DFT results

1. HgInTe4Tl [I-4]: r²SCAN+rVV10 ρ 6.90 g/cc, energy relative to the most stable decomposition products 61 meV per atom, cohesive energy of the solid 2.51 eV atom⁻¹
2. F-43m ZnTe(100) on Pnnm FeAs2(101): r²SCAN+rVV10 with HSE06 band edges valence-band edge of the film above that of the substrate -0.306 eV, conduction-band edge of the film above that of the substrate 0.405 eV
3. FeN6Ta3 [Pcca]: r2SCAN meta-GGA maximum atomic magnetic moment μ_max 3.63 μ_B, spontaneous magnetization 0.00 T, energy gain of the FM state over the most stable alternative spin configuration -174 meV per magnetic atom
4. MoPt3Si5 [P3m1]: r2SCAN meta-GGA ρ 9.328 g/cc, average nearest-neighbor distance 2.463 Å, unit-cell parameter a 3.952 Å, unit cell dimension c 10.81 Å, mean distance d_avg of the 8 nearest atoms from the Pt site 2.531 Å
5. CuGeNd3S7 [P63]: r2SCAN meta-GGA (remark: signs depend on the cell's orientation) ionic part of the EO coefficient r33 -1.01 pm/V, ionic part of the EO coefficient r13 0.60 pm/V, ionic part of the EO coefficient r51 0.07 pm/V, ionic part of the EO coefficient r41 0.07 pm/V
6. In6Pd5 [Immm]: r2SCAN meta-GGA R(450 nm) 47 %, R(550 nm) 52 %, R(633 nm) 55 %, R(650 nm) 58 %
7. AlSiSe3 [R-3], temperature: 300, grain: 20: HSE06+D3 BTE-predicted c-direction phonon thermal conductivity κph at room temperature in HSE06 2.44 W/m·K
8. Cr3Ta2V [R-3m]: r2SCAN meta-GGA V NQCC (absolute value) 0.790 MHz, highest V NQR frequency 0.169 MHz, Vzz at the Cr nucleus 1.05 ×10²¹ V/m², quadrupole asymmetry parameter for chromium 0.96, Cr NQCC (absolute value) 3.83 MHz, highest Cr NQR frequency 2.19 MHz
9. Ba3CrS5 [P63/mcm]: r2SCAN meta-GGA magnetization M 0.0 μ_B/atom
10. rhombohedral CsGeBr3 [R3m]: HSE06+SOC undoped conductivity σ divided by scattering time τ at 900 K 0.00030 ×10¹⁸ per Ω m s
11. IrMg2Zr [Fm-3m]: r2SCAN meta-GGA volume 17 Å3/atom
12. CsNaV2Br8 [R-3]: r²SCAN+U+rVV10 effective mass of conduction electrons within the a–b plane 11 m_0, conduction-band effective mass along c 11 m_0